Computed values

According to RPA@PBEsol, FeCoAl2 [P4/mmm] (P4/mmm order with 67% unlike pairs) (remark: doubtful: it includes the strain energy of another functional's geometry) has an energy relative to the P4/mmm order with 33% unlike pairs of 7.010 meV/atom.